DFT results

Q: What does PBE give for AlTaO4 (aluminum tantalate) (space group I-4m2, tetragonal)?
A: The volume of the unit cell (12 atoms) is 139.4 Å³ and the volume per atom is 11.62 Å³.

Task: estimate the r2SCAN result for LiCN (space group Cmcm).
Answer: volume of the unit cell (Z = 4) 96.84 Å³ and volume per atom 8.070 Å³